- Dy₂CdTe₄ [Fd-3m, No. 227]: r²SCAN+rVV10 (remark: may be too low, without LO-TO splitting) max. phonon frequency 171 cm⁻¹